DFT results

tetragonal silver fluoride (Ag3F4) [No. 122] | r²SCAN and HSE06 | maximum TSM electromechanical coupling k² 1.4 % | maximum e31,f of a clamped film 0.19 C/m² | energy harvesting figure of merit in the optimum orientation 0.25 GPa
monoclinic ZnIn2Se2S2 [No. 5] | r²SCAN+rVV10 and r²SCAN | maximum TSM electromechanical coupling k² 2.8 % | maximum e31,f of a clamped film 0.30 C/m² | energy harvesting figure of merit in the optimum orientation 1.0 GPa